At the r2SCAN level, trigonal Ca4SnO5 (P-3m1, trigonal) shows a total spin moment per formula unit of 0.00 μB.
At the r2SCAN level, triclinic Y2Te5O13 (P-1, triclinic) shows a total spin moment per formula unit of 0.00 μB.
According to r2SCAN, orthorhombic LiGa2F7 (C222, orthorhombic) has a total spin moment per formula unit of 0.00 μB.
At the r2SCAN level, tetragonal Hf2ZrVN4 (P4mm, tetragonal) (remark: not the ground state) shows a total spin moment per formula unit of 2.28 μB.
According to r²SCAN+rVV10, orthorhombic Al2RhSe5 (Cmcm, orthorhombic) has a total spin moment per formula unit of 0.00 μB.
At the r²SCAN+rVV10 level, monoclinic Cu2Ga2Te3S (C2, monoclinic) shows a total spin moment per formula unit of 0.00 μB.
According to r2SCAN, orthorhombic CaEr6Pt2Po2 (Imm2, orthorhombic) (remark: 4f moments left out) has a total spin moment per formula unit of 0.18 μB.
According to r2SCAN, BaZrSnO5 (Imm2) has a total spin moment per formula unit of 0.00 μB.
At the r2SCAN level, orthorhombic Rb2TaNbO6 (Pmm2, orthorhombic) shows a total spin moment per formula unit of 0.00 μB.
At the r2SCAN level, Cu3P (Pm-3m) shows a total spin moment per formula unit of 0.00 μB.
At the r²SCAN+rVV10 level, orthorhombic NaLiBi (Pmmn, orthorhombic) shows a total spin moment per formula unit of 0.00 μB.
According to r2SCAN, tetragonal Y2CoOs3Si4 (P42/mcm, tetragonal) has a total spin moment per formula unit of 0.00 μB.